Ir$_4$NbLa$_2$Ge$_3$ in P$\bar{4}$m2, 193Ir Mössbauer spectrum | r2SCAN | average isomer shift relative to Ir metal 0.36 mm/s